Calculated properties

compound & symmetry & case & method & remark & result \\
\hline
HfPd8 & I4/mmm & - & r²SCAN & - & average Bader charge of Hf 1.90 e; average Bader charge of Pd -0.24 e \\
Fm-3m CeO2(111) on P63/mmc WSe2(0001) & - & - & r2SCAN+rVV10 with HSE06 band edges & - & valence band lineup (CeO2 measured from WSe2) -2.09 eV; conduction band lineup (CeO2 measured from WSe2) -0.03 eV \\
cuprostibite (Cu2Sb) & - & - & r²SCAN & without LO-TO splitting & maximum zone-center phonon frequency (no LO-TO splitting) 193 1/cm \\
V3Ru4Ga & Pmmm & - & r²SCAN & - & G 114 GPa; modulus of elasticity in tension 297 GPa; transverse contraction ratio 0.30; mass per unit volume 9.73 g/cm^3; bulk modulus B 251 GPa; Ranganathan–Ostoja-Starzewski anisotropy index 0.01 \\
Tl3AgBe2F8 & P-3m1 & - & r²SCAN & - & E_hull 2 meV atom⁻¹; atomisation energy per atom 4.22 eV atom⁻¹; mass per unit volume 6.83 g/cm^3; formation energy E_f calculated with spin–orbit coupling (SOC) -2.484 eV atom⁻¹ \\
BiCuNiS3 & P212121 & - & r²SCAN & - & Vzz(Bi) -33.4 ×10²¹ V/m²; Bi quadrupolar asymmetry parameter ηQ 0.74; modulus of the bismuth nuclear quadrupole coupling e²Qq/h 341 MHz; highest Bi NQR frequency 54.3 MHz; Vzz(Cu) 2.12 ×10²¹ V/m²; Cu quadrupolar asymmetry parameter ηQ 0.20 \\
PbIBr & Pnma & iodine vacancy & r2SCAN+rVV10 with HSE06 band edges & further charges may be stable & zero-phonon line for hole capture in charge state 0 2.40 eV; structural relaxation energy after a defect of charge 0 captures a hole 1.12 eV; average phonon energy for hole capture in charge state 0 7 meV; lower limit of the Huang-Rhys parameter for hole capture at q = 0 163.5; classical activation barrier to radiationless hole capture at a centre of charge 0 0.36 eV; luminescence band maximum for radiative capture of a hole by the defect with charge 0 1.27 eV \\
InGa2AlSb4 & P3m1 & - & HSE & - & lowest Γ-point phonon frequency excluding acoustic modes (imaginary reported as negative) 33.85 1/cm \\